{"compound": "monolayer WSSe (Se side down) on Nb(110)", "method": "r²SCAN+rVV10", "unrelaxed work of separation [J/m²]": 1.37, "spacing [Å]": 2.46, "work function of the contact [eV]": 4.72, "change of vacuum level on adding the sheet [eV]": 0.111}
{"compound": "MoTe2 monolayer/TiSe2", "method": "r²SCAN+rVV10", "unrelaxed work of separation [J/m²]": 0.331, "spacing [Å]": 3.396, "work function of the contact [eV]": 5.521, "change of vacuum level on adding the sheet [eV]": -0.444}